DFT results

formula & space group & functional & unit cell volume [Å³] & number of atoms in the cell \\
\hline
YScAl2O6 & P-3m1, No. 164 & DFT (r2SCAN) & 110.5 & 10 \\